Simulation summary

WMoO6 in Pc by r2SCAN → crystal density 5.85 g/cm³, energy above the convex hull of competing phases 8 meV per atom, cohesive energy per atom 6.01 eV atom⁻¹
CsAgBr2 in Cmcm by PBE → crystal density 4.63 g/cm³, energy above the convex hull of competing phases 15 meV per atom, cohesive energy per atom 2.59 eV atom⁻¹
PrPd2Sn in Fm-3m by r2SCAN → crystal density 9.44 g/cm³, D(EF) 0.668 per eV per atom
EuSeO4 in I41/a by r2SCAN → crystal density 5.99 g/cm³, cohesive energy per atom 4.48 eV atom⁻¹, D(EF) 0.11 per eV per atom
Pt6ZnGa in Fm-3m by r2SCAN → crystal density 18.14 g/cm³, energy above the convex hull of competing phases 7 meV per atom, D(EF) 0.76 per eV per atom
HfNF in P4/nmm by r2SCAN → crystal density 11.65 g/cm³, energy above the convex hull of competing phases 171 meV per atom
Li4TiGeO6 in C2/c by r2SCAN → crystal density 3.92 g/cm³, energy above the convex hull of competing phases 23 meV per atom, cohesive energy per atom 5.14 eV atom⁻¹
Li3Ta2S4Cl in R-3m by r2SCAN → crystal density 5.77 g/cm³, cohesive energy per atom 4.91 eV atom⁻¹
SrLuNi3Si5 in Ima2 by PBE → crystal density 6.19 g/cm³, energy above the convex hull of competing phases 20 meV per atom, cohesive energy per atom 4.90 eV atom⁻¹, D(EF) 0.24 per eV per atom
Hg2P2Se6 in P-1 by rev-vdW-DF2 → crystal density 6.05 g/cm³, energy above the convex hull of competing phases -15 meV per atom [observed: Hg2P2Se6 (monoclinic, C2/c): density = 6.2 g/cm³ (calculated from X-ray cell)]
Cu2Al2HTe4 in P1 by r2SCAN → crystal density 4.97 g/cm³, cohesive energy per atom 3.15 eV atom⁻¹, D(EF) 0.33 per eV per atom
Mg3W2B10 in Cmmm by PBE → crystal density 6.78 g/cm³, energy above the convex hull of competing phases -42 meV per atom, cohesive energy per atom 5.84 eV atom⁻¹, D(EF) 0.22 per eV per atom